compound	symmetry	case	method	remark	result
LaSc5Ru6	Immm, No. 71	-	r²SCAN	-	C11 222 GPa; C12 81.5 GPa; C13 122 GPa; C22 262 GPa; C23 77.9 GPa; C33 218 GPa
MgZr2Cu2	P42/mnm, No. 136	-	r²SCAN	-	total magnetic moment per atom 0.19 μB per atom
Dion–Jacobson layered perovskite rubidium calcium niobate	-	electrons	HSE06+SOC	-	Seebeck coefficient at 300 K and a carrier concentration of 1e+18 cm⁻³ -431 μV K⁻¹; Seebeck coefficient at 300 K and a carrier concentration of 1e+19 cm⁻³ -233 μV K⁻¹; Seebeck coefficient at 300 K and a carrier concentration of 1e+20 cm⁻³ -59 μV K⁻¹; Seebeck coefficient at 300 K and a carrier concentration of 1e+21 cm⁻³ -21 μV K⁻¹
ErOH	F-43m, No. 216	-	r²SCAN	-	cell volume per atom 11.8 Å³/atom
V2Ni9Ga	P4/mmm	-	r²SCAN	-	vanadium site moment 0.46 μ_B
Bi2NiGeO6	R3	-	r²SCAN+U	-	basal-plane hole effective mass 2.9 m₀; hole effective mass along c 8.9 m₀
Na5UO5	C2/m, No. 12	-	r²SCAN+U	-	calculated smallest valence-to-conduction band separation at the same k-point 1.83 eV; calculated E_gap with SO coupling 1.69 eV
Zr6InBi2	P-62m, No. 189	-	r²SCAN	-	N(E_F) 0.34 per eV per atom
GdNiIn2(010)	Cmcm, No. 63	Gd-terminated, with 2 In beneath	r²SCAN	-	mean of the two principal surface stresses (tension positive) 0.2 N/m
SrAu2GaGe	P4/nmm, No. 129	-	r²SCAN	-	mean atoms-in-molecules (AIM) charge on Sr 1.44 e; mean atoms-in-molecules (AIM) charge on Au -0.94 e; mean atoms-in-molecules (AIM) charge on Ga 0.37 e; mean atoms-in-molecules (AIM) charge on Ge 0.08 e
ScAg2Au	Pmmn, No. 59	-	r²SCAN	-	L* (CIELAB colour) 78; a* value -1; b* coordinate in CIELAB colour space 8; metric chroma C*_ab 8
Sc4CCl6	Pbam, No. 55	-	r²SCAN	-	cell volume per atom 22.8 Å³/atom
beta-thulium pyrosilicate	-	-	r²SCAN	-	zz component of the Si electric-field-gradient tensor in its principal axis system 2.10 ×10²¹ V/m²; quadrupole asymmetry parameter for silicon 0.36
La2PdAu3Sn2	P3m1, No. 156	-	r²SCAN	-	mean atoms-in-molecules (AIM) charge on La 1.66 e; mean atoms-in-molecules (AIM) charge on Pd -0.71 e; mean atoms-in-molecules (AIM) charge on Au -0.96 e; mean atoms-in-molecules (AIM) charge on Sn 0.13 e
LiTaO3	Cmcm	-	r²SCAN	-	zz component of the Ta electric-field-gradient tensor in its principal axis system 5.07 ×10²¹ V/m²; quadrupole asymmetry parameter for tantalum 0.80; Ta NQCC (absolute value) 389 MHz; max. NQR freq. (Ta) 77.6 MHz
Sc2Fe5AlB2	P4/mbm	-	r²SCAN	-	cell volume per atom 11.9 Å³/atom
C13H9BrOS	P21, No. 4	-	r²SCAN+rVV10	-	energy offset between the first and second valence bands 0.00 eV
Fm-3m TaN(100) on P-4m2 InGaAs2(100) [zincblende (110)]	-	-	r²SCAN+rVV10	this method failed a lab check: work of separation	work of separation 1.36 J/m2
LuSbTe	I4/mmm, No. 139	-	GGA-PBEsol	-	bulk modulus B 69 GPa
tribarium silicate (Ba3SiO5)	P-43m, No. 215	Al_{Si}, 1/4 substitution	AM05	-	net spin magnetisation per cell 1 μ_B; maximum spin magnetic moment on a single atom 0.219 μ_B
Na2PtH4	I4/mmm, No. 139	-	r²SCAN	-	Pt–H nearest-neighbor distance 1.64 Å; Na–H nearest-neighbor distance 2.49 Å
ZrCoNiSi2	I-4m2, No. 119	-	PET-OMat-S (machine-learned potential)	-	lowest optical-branch frequency at the BZ center (negative for an imaginary mode) 159.4 cm⁻¹
La3BeVS7	P63, No. 173	-	r²SCAN	-	distance to the convex hull 27 meV atom⁻¹; cohesive energy (E_coh) 5.42 eV per atom; crystallographic density D_x 4.33 g/cm³
Na2InGaBr4	P2/m, No. 10	-	r²SCAN+rVV10	-	energy offset between the first and second valence bands 0.61 eV